Computed values

Crystal  Space group  Case  Functional  Remark  Result
barium tritelluride  P-42_1m  point defect V_Te, site 4e at 0.2 0.7 0.5  r2SCAN+rVV10 with HSE06 band edges  further charges may be stable  zero-phonon line energy E_ZPL for capture of a hole by the defect with charge -2 1.15 eV; lattice relaxation energy for hole capture by the -2 charge state 0.49 eV; mean energy of the phonons coupled to hole capture by a centre of charge -2 5 meV; Huang–Rhys factor S (lower bound, hole capture, q = -2) 94.4; classical activation energy for non-radiative capture of a hole by the defect with charge -2 0.23 eV; vertical emission energy for radiative hole capture by the -2 state 0.66 eV
beryllium phosphinate  P4_12_12  point defect Ga_Be  r2SCAN+rVV10 with HSE06 band edges  -  zero-phonon line energy E_ZPL for capture of a hole by the defect with charge 0 4.50 eV; lattice relaxation energy for hole capture by the 0 charge state 2.07 eV; mean energy of the phonons coupled to hole capture by a centre of charge 0 55 meV; Huang–Rhys factor S (lower bound, hole capture, q = 0) 37.5; classical activation energy for non-radiative capture of a hole by the defect with charge 0 0.71 eV; vertical emission energy for radiative hole capture by the 0 state 2.43 eV